Formula & Space group & System & Method & Remark & Result & experiment \\
\hline
Ba$_2$Zn$_2$Bi$_2$O & P6$_3$/mmc & - & r²SCAN+rVV10 & - & volume 27 Å³/atom & - \\
Ag3Cu3P2S8 & P1 & Ho on Ag's site, site 1a at 0.48 0.3 0.49 & DD-RSH-CAM & further charges may be stable; 4f levels left out & transition level above valence band (+2/0) 1.56 eV; transition level below conduction band (+2/0) 1.21 eV; transition level above valence band (0/-2) 2.56 eV; transition level below conduction band (0/-2) 0.22 eV & - \\
Sr$_3$Pd$_{20}$Ge$_6$ & Fm$\bar{3}$m & - & r²SCAN & - & nearest neighbours (Pd–Ge) 2.48 Å; nearest neighbours (Sr–Pd) 2.95 Å & - \\
Cs$_2$KAs & P6$_3$/mmc & T = 300 K & r²SCAN+rVV10 & - & frequency below which heat is carried (50%) 24 cm-1; frequency below which heat is carried (90%) 86 cm-1 & - \\
Rb$_4$CdBr$_6$(01$\bar{1}$2) slab & R$\bar{3}$c & a half-occupied layer of Rb termination above Br, from the bulk band edges & HSE & - & surface ionization energy 5.5 eV & - \\
YPd$_3$In$_2$ & P$\bar{3}$m1 & - & r²SCAN & - & width of hyperbolic range 0.00 eV; mean interband ε2 from 800 to 2500 nm 35 & - \\
Cu$_2$ZnSnSe$_4$ & I$\bar{4}$2m & T = 300 K & r²SCAN & - & lattice thermal conductivity (a) 7.5 W/(m K); lattice thermal conductivity (b) 7.5 W/(m K); lattice thermal conductivity (c) 6.8 W/(m K) & thermal conductivity 3.2 W/(m K) (stannite, 298 K) \\
4H-SiC & P6$_3$mc & B$_\text{C}$-C$_\text{i}$ associate & r²SCAN & - & metastable transition level above valence band (0/-1) 1.91 eV & - \\
Cs6Br5Cl & C2/m & - & r²SCAN+rVV10 & - & volume 46 Å³/atom & - \\
Cu$_2$MnZr$_8$(PO$_4$)$_{12}$ & P$\bar{1}$ & - & r²SCAN+U & - & site moments (Mn) 4.43 μB & - \\
half-Heusler YbPtSb(110) slab & - & 9.2 Å thick & GGA-PBEsol & - & density of states within about 0.2 eV of the Fermi level 5.151 states/eV per atom & - \\
Ta$_2$Mo$_2$O$_{11}$ & R$\bar{3}$m & - & r²SCAN+rVV10 & - & nearest neighbours (Mo–O) 1.70 Å; nearest neighbours (Ta–O) 1.91 Å & - \\